First-principles data

formula; space group; case; method; remark; result; measured
τ-Nb2Co21B6; -; -; DFT-r2SCAN; -; "closest Co–B contact distance 2.07 Å; first-neighbor distance r(Co–Co) 2.33 Å; closest Nb–Co contact distance 2.42 Å"; -
Mo3Cr5; P4/mmm; -; DFT-r2SCAN; -; average DOS within approximately ±0.2 eV of the Fermi level 0.618 states/eV per atom; -
C14H10Br2CuN4; P21/c; -; r²SCAN+rVV10; -; "occupation n_1s per H atom 0.6; DOS-weighted average of E − E_VBM over occupied H 1s states -6.49 eV; occupation n_4p per Br atom 5.6; DOS-weighted average of E − E_VBM over occupied Br 4p states -1.54 eV"; -
Co4Ni8Cu; C2/m; -; DFT-r2SCAN; -; "Co 3d projected DOS at the Fermi level (states/eV per Co atom) 0.99; Ni 3d projected DOS at the Fermi level (states/eV per Ni atom) 0.79; Cu 3d projected DOS at the Fermi level (states/eV per Cu atom) 0.16"; -
amorphous 76.5SiO2·19.1B2O3·4.3Al2O3; -; -; r²SCAN+rVV10; "a learned potential made the glass; this method failed its lab check; its conductivities tend to be low"; 600 K thermal conductivity by the Allen-Feldman (AF) method 0.990 W/m·K; -
CsCl-type IrAl; -; ε_biax = +2.25% in the (110) plane, all other strains zero; DFT-PBEsol; -; lowest zone-center optical phonon frequency (negative if imaginary) 243.8 1/cm; -
Hf3RhCu2; Cmmm; -; DFT-r2SCAN; -; "ħω_p 4.16 eV; √⟨v_F²⟩ 3.71 ×10⁵ m/s; product of electrical resistivity ρ and carrier mean free path λ 11.3 ×10⁻¹⁶ Ω m²; lowest Drude plasma frequency 3.41 eV; largest principal plasma frequency 5.01 eV; ρλ product along the best axis 8.25 ×10⁻¹⁶ Ω m²"; -
ordered Ga0.75Al0.25Sb; P-43m; Cr_Ga, in the growth environment that most promotes this defect; r²SCAN+rVV10 with HSE06 band edges; -; "formation energy at the VBM for charge state +1 1.87 eV; formation energy at the VBM for charge state 0 1.71 eV; formation energy at the VBM for charge state -1 2.04 eV; formation energy at the VBM for charge state -2 2.90 eV"; -
AgCuPdF6; P42nm; -; r²SCAN+U; -; "Ag 4d projected DOS at the Fermi level (states/eV per Ag atom) 0.67; Cu 3d projected DOS at the Fermi level (states/eV per Cu atom) 0.063; Pd 4d projected DOS at the Fermi level (states/eV per Pd atom) 0.45; F 2p projected DOS at the Fermi level (states/eV per F atom) 0.10"; -
LiEuO2; Pnma; -; DFT-r2SCAN; -; bulk modulus K 110 GPa; -
In3Al3As4P2; Cm; pressure: 2 GPa; DFT-PBEsol; -; hole effective mass (harmonic mean over directions) 0.209 m₀; -
C15H18ClNO4S; P21; -; r²SCAN+rVV10; -; "hole mass along the b-axis 4.5 m₀; mh* (∥ a) 12 m₀"; -
inverse spinel Mg2TiO4; Imma; -; DFT-r2SCAN; -; formation energy per atom -3.1 eV atom⁻¹; Mg2TiO4 (Fd-3m): formation enthalpy = -2164 kJ/mol (298 K)
Mg2Pd3In2; R-3m; -; DFT-r2SCAN; -; "colour parameter L* 86; color coordinate a* 0.00; CIE b* 20; C*ab 20"; -
Li5Cu6(P2O7)4; P-1; -; r²SCAN+U; the magnetic order is undecided; "maximum local moment m_max 0.74 μ_B; magnetisation μ0M 0.12 T; abs((N_↑ − N_↓)/(N_↑ + N_↓)) at EF 100 %; energetic preference for ferromagnetism over the lowest-lying alternative ordering 1 meV per magnetic atom"; -
C12H11N5O; P21; -; r²SCAN + spin-orbit coupling; -; "valence-band spin splitting 0.00 meV; conduction-band spin splitting 0.00 meV"; -
Bi3O2(AsO4)2; P-1; -; DFT-HSE06; -; computed bandgap energy 2.2 eV; -
BaNiSi2; R-3m; -; DFT-r2SCAN; -; "electric field gradient Vzz at Ba -7.44 ×10²¹ V/m²; asymmetry parameter of the electric field gradient at Ba 0.00; abs(CQ) for Ba 42.5 MHz; position of the highest-frequency peak in the barium NQR spectrum 21.2 MHz; electric field gradient Vzz at Ni -1.10 ×10²¹ V/m²; asymmetry parameter of the electric field gradient at Ni 0.00"; -
VMoPt2; P4/mmm; -; DFT-r2SCAN; -; "occupation n_3d per V atom 3.9; occupied V 3d band center relative to the Fermi level -1.87 eV; occupation n_4d per Mo atom 5.3; occupied Mo 4d band center relative to the Fermi level -2.73 eV; occupation n_5d per Pt atom 8.8; occupied Pt 5d band center relative to the Fermi level -4.34 eV"; -
HoMgSn; I4/mmm; -; DFT-r2SCAN; -; "closest Mg–Sn contact distance 3.07 Å; closest Ho–Sn contact distance 3.11 Å"; -
C5H18B9N; P-1; -; r²SCAN+rVV10; -; "hole mass along an axis tilted 13° from [1−1−1] 4.8 m₀; hole mass along an axis tilted 19° from [1−11] 10 m₀"; -
alpha-As2Te3; C2/m; conduction electrons; HSE06 + spin-orbit coupling; -; "peak τ-scaled power factor σS²/τ at 300 K 9.2 ×10¹⁰ W/(m K² s); peak τ-scaled power factor σS²/τ at 600 K 27 ×10¹⁰ W/(m K² s); peak τ-scaled power factor σS²/τ at 900 K 53 ×10¹⁰ W/(m K² s)"; -
RbY2CuS4; Cmcm; -; DFT-r2SCAN; -; static dielectric constant ε0 13; -
ordered Ac2NOBr0.5Cl0.5; Cm; -; MACE-MPA-0 (machine-learned potential); -; volume per atom 24 Å3/atom; -
Na2ZnO2; P21/c; -; DFT-r2SCAN; -; "average net Bader charge per Na atom 0.85 e; average net Bader charge per Zn atom 1.17 e; average net Bader charge per O atom -1.43 e"; -
Pd3PtS4; P42/m; -; DFT-r2SCAN; -; second-order elastic constant C16 -15.5 GPa; -
Rb2Pd3US6; Fmmm; -; DFT-r2SCAN; -; computed bandgap energy 0.1 eV; -
Ca2Au3Ga; R-3m; -; DFT-r2SCAN; -; "mass density 9.928 g cm⁻³; ⟨dNN⟩ 2.877 Å; a-axis length 5.737 Å; unit cell dimension c 13.04 Å; mean distance d_avg of the 12 nearest atoms from the Au site 3.042 Å"; -
AsTeSe2; P1; -; r²SCAN+rVV10; -; "convex hull distance ΔE_hull 67 meV per atom; cohesive energy 2.77 eV atom⁻¹; mass density 4.70 g cm⁻³; ΔHf (incl. SOC) -0.026 eV atom⁻¹"; -
Ru4Au5; I4/mmm; -; DFT-r2SCAN; -; bulk modulus K 201 GPa; -
Y2Ag2NpS6; C2/m; -; r²SCAN shifted to the HSE06 gap; -; "RI (long-wavelength limit) 2.45; high-frequency relative permittivity 5.99; real part of the complex refractive index at 589 nm 2.64; Δn(λ → ∞) 0.118; 589 nm birefringence 0.126; lowest photon energy with direct absorption coefficient α_dir ≥ 1 μm⁻¹ 2.38 eV"; -
KVCl3; P63/mmc; -; r²SCAN+U+rVV10; -; "magnetic transition temperature from mean-field theory (MFT) 564 K; TCW -605 K"; -